Formula & Space group & Functional & Result \\
\hline
Zn$_3$Mg$_3$Se$_2$Te$_4$ & Cm & SevenNet-l3i5 (machine-learned potential) & conventional cell volume 712.9 Å³; number of atoms in the cell 24 \\
Cs$_2$MnF$_6$ & Fm-3m & DFT-r2SCAN & conventional cell volume 711.8 Å³; number of formula units Z 4 \\
Cu15Al4 & P4/mmm & DFT (LDA) & conventional cell volume 223.4 Å³; number of atoms in the cell 19 \\
Pb$_5$HgSe$_3$Te$_3$ & P3m1 & GFN1-xTB (tight binding) & conventional cell volume (Z = 1) 329.4 Å³ \\
Na$_4$Mg$_2$Zn$_2$Sb$_3$As & Fmm2 & DFT-PBEsol & conventional cell volume 1248 Å³; number of formula units Z 4 \\
Tl$_8$Co$_3$Cl$_{14}$ & C2 & r2SCAN+U+rVV10 & conventional cell volume (Z = 2) 1324 Å³ \\
LiRu$_7$N$_2$ & R3m & DFT-r2SCAN & conventional cell volume (hexagonal axes) 351.6 Å³; number of formula units Z 3; volume per atom 11.72 Å³ \\
Sc$_2$Zn$_3$Al & Cm & r2SCAN+SOC & conventional cell volume 209.6 Å³; number of formula units Z 2; volume per atom 17.47 Å³ \\
calcite-type SrCO$_3$ & - & SCAN+rVV10 & conventional cell volume (hexagonal axes) 426.5 Å³; number of atoms in the cell 30 \\
Tl$_2$IF$_5$ & P-1 & r2SCAN+rVV10 & conventional cell volume 151.4 Å³; number of atoms in the cell 8 \\
HgS & P3121 & DFT (LDA) & conventional cell volume 120.3 Å³; number of atoms in the cell 6 \\
Co$_4$Ag$_3$Pd & R-3m & EAM (force field) & conventional cell volume (hexagonal axes, 24 atoms) 335.8 Å³ \\